Calculated properties

La5RhS4 (space group I4/mmm); r²SCAN+rVV10; mean atoms-in-molecules (AIM) charge on La: 1.55 e; mean atoms-in-molecules (AIM) charge on Rh: -1.62 e; mean atoms-in-molecules (AIM) charge on S: -1.53 e
rhombohedral Hf3MnFe8 intermetallic (space group R3m); r2SCAN meta-GGA; mean atoms-in-molecules (AIM) charge on Hf: 1.36 e; mean atoms-in-molecules (AIM) charge on Mn: 0.28 e; mean atoms-in-molecules (AIM) charge on Fe: -0.55 e
tetragonal europium nickel germanide EuNiGe3 (space group I4mm); r2SCAN meta-GGA; mean atoms-in-molecules (AIM) charge on Eu: 1.35 e; mean atoms-in-molecules (AIM) charge on Ni: -0.43 e; mean atoms-in-molecules (AIM) charge on Ge: -0.30 e
monoclinic barium strontium zinc phosphide Ba2SrZn2P4 (space group C2/m); r²SCAN+rVV10; mean atoms-in-molecules (AIM) charge on Ba: 1.31 e; mean atoms-in-molecules (AIM) charge on Sr: 1.43 e; mean atoms-in-molecules (AIM) charge on Zn: 0.51 e; mean atoms-in-molecules (AIM) charge on P: -1.27 e
tetragonal Nb2NiRuSn2 intermetallic (space group I-42d); r2SCAN meta-GGA; mean atoms-in-molecules (AIM) charge on Nb: 1.19 e; mean atoms-in-molecules (AIM) charge on Ni: -1.01 e; mean atoms-in-molecules (AIM) charge on Ru: -1.31 e; mean atoms-in-molecules (AIM) charge on Sn: -0.03 e
Ni6SnSi (space group P4/mmm); r2SCAN meta-GGA; mean atoms-in-molecules (AIM) charge on Ni: -0.17 e; mean atoms-in-molecules (AIM) charge on Sn: 0.59 e; mean atoms-in-molecules (AIM) charge on Si: 0.45 e
Eu2RhH7 (space group C2/c); r2SCAN meta-GGA; mean atoms-in-molecules (AIM) charge on Eu: 1.52 e; mean atoms-in-molecules (AIM) charge on Rh: 0.09 e; mean atoms-in-molecules (AIM) charge on H: -0.45 e
tetragonal Y5BS4 (space group I4/m); r2SCAN meta-GGA; mean atoms-in-molecules (AIM) charge on Y: 1.76 e; mean atoms-in-molecules (AIM) charge on B: -2.41 e; mean atoms-in-molecules (AIM) charge on S: -1.60 e